DFT results

Crystal; Symmetry; Case; Functional; Result; measured
HfNiPt6; P4/mmm; -; r2SCAN meta-GGA; Ni-projected spin moment magnitude from a calculation with spin-orbit coupling 1.09 μB; -
Ga2 Hf6 Ni1; P-62m, hexagonal; -; r2SCAN meta-GGA; "volumetric mass density 12.21 g cm⁻³; formation energy with respect to competing phases -3 meV/atom; cohesive energy per atom 5.81 eV atom⁻¹; DOS at E_F 0.86 per eV per atom"; -
BaPbMgO2Br2; Cm; -; r2SCAN meta-GGA; "volumetric mass density 5.684 g cm⁻³; ⟨d_NN⟩ 2.345 Å; cell parameter along the b axis 3.998 Å; lattice parameter c 7.848 Å; angle β between the conventional lattice vectors a and c 121.3 °"; -
ordered GaP0.8Sb0.2; I-4m2, tetragonal; -; r2SCAN meta-GGA; mean atomic volume 22 Å3/atom; -
La2 Rh2 Y1; P4/mbm, tetragonal; -; r2SCAN meta-GGA; density of states at the Fermi energy 0.88 per eV per atom; -
Al1 As1 Ga1 P1; R3m, rhombohedral; -3% uniaxial strain parallel to [0001]; PET-MAD-S 1.6+D3(BJ) (machine-learned potential); mean atomic volume 21 Å3/atom; -
C2 Hf8 O1; C2/m, monoclinic; -; r2SCAN meta-GGA; "mean Bader charge on hafnium atoms 0.77 e; mean Bader charge on carbon atoms -2.31 e; mean Bader charge on oxygen atoms -1.52 e"; -
ordered Sc2Te0.5Se2.5; C2, monoclinic; -; DFT (PBEsol); mean atomic volume 24 Å3/atom; -
CF; P63mc; -; HSE06 hybrid DFT; calculated smallest direct band-gap energy E_g,dir 4.68 eV; -
PtSiS; Pca21; -; r²SCAN with spin–orbit coupling; relaxation-time-normalized electrical conductivity of the undoped crystal at 900 K 0.0017 ×10¹⁸ per Ω m s; -
MgF2; Pbcn; -; HSE06 hybrid DFT; calculated direct band gap 9.707 eV; MgF2 (P42/mnm): optical gap = 11.8 eV (single crystal, approximate one-photon absorption edge)
Fe1 Hf2 V3; P6_3/mmc, hexagonal; -; r2SCAN meta-GGA; "PDOS(E_F) of hafnium 5d orbitals per eV per atom of Hf 0.48; PDOS(E_F) of vanadium 3d orbitals per eV per atom of V 0.90; PDOS(E_F) of iron 3d orbitals per eV per atom of Fe 0.26"; -